Computed values

Within DFT (r2SCAN), Zr2Cr3Si5 (P4/mnc, tetragonal) is found to have a unit cell volume (40 atoms) of 581.6 Å³.
Within r2SCAN+rVV10, Ca2BeGeSiO7 (P2_1, monoclinic) is found to have a unit cell volume of 280.8 Å³ and a number of atoms in the cell of 24.